Calculated properties

Within hybrid DFT (HSE06), CuAgAl2Te4 [P1] (+3% biaxial strain in the (001) plane) is found to have a longest distance from Al to its first shell of neighbours of 2.879 Å and a strain normal to the (001) plane of -2.135 %.